formula; space group; system; functional; result
CdHgSe₂; P3m1; 300 K; r2SCAN+rVV10; "lattice thermal conductivity (a) 0.95 W/(m K); lattice thermal conductivity (b) 0.95 W/(m K); lattice thermal conductivity (c) 0.66 W/(m K)"
FeSi₄P₄; P1; 600 K; DFT (r2SCAN); "lattice thermal conductivity 19 W/(m K); isotopically pure lattice thermal conductivity 20 W/(m K); lattice thermal conductivity in 100 nm grains 11 W/(m K); lattice thermal diffusivity 7.9 mm²/s; isochoric heat capacity 2.45 MJ/(m³ K); heat capacity weighted anharmonic linewidth percent of frequency 0.68"
BeB₂C₂; Pmmn; 300 K; DFT (r2SCAN); "lattice thermal conductivity (a) 160 W/(m K); lattice thermal conductivity (b) 43 W/(m K); lattice thermal conductivity (c) 160 W/(m K)"
NiTi₂O₁₀P₂; P2₁/c; 600 K; r2SCAN+U; "lattice thermal conductivity (a) 3.3 W/(m K); lattice thermal conductivity (b) 3.1 W/(m K); lattice thermal conductivity (c) 3.0 W/(m K)"
ferric selenite (Fe₂(SeO₃)₃); P6₃/m; 600 K; r2SCAN+U; "lattice thermal conductivity 1.6 W/(m K); isotopically pure lattice thermal conductivity 1.6 W/(m K); lattice thermal conductivity in 100 nm grains 1.4 W/(m K); lattice thermal diffusivity 0.62 mm²/s; isochoric heat capacity 2.65 MJ/(m³ K); heat capacity weighted anharmonic linewidth percent of frequency 6.9"
calcium iridate (CaIrO₃); Pnma; 300 K; DFT (r2SCAN); "lattice thermal conductivity (a) 9.4 W/(m K); lattice thermal conductivity (b) 8.5 W/(m K); lattice thermal conductivity (c) 7.5 W/(m K)"
RhCuGeS₄; Imma; 300 K; DFT (r2SCAN); "lattice thermal conductivity (a) 11 W/(m K); lattice thermal conductivity (b) 12 W/(m K); lattice thermal conductivity (c) 12 W/(m K)"
Ga₃Na₄Ge₃O₁₂Cl; P4̄3n; 600 K; DFT (r2SCAN); "lattice thermal conductivity 2.0 W/(m K); isotopically pure lattice thermal conductivity 2.0 W/(m K); lattice thermal conductivity in 100 nm grains 1.6 W/(m K); lattice thermal diffusivity 0.88 mm²/s; isochoric heat capacity 2.31 MJ/(m³ K); heat capacity weighted anharmonic linewidth percent of frequency 5.2"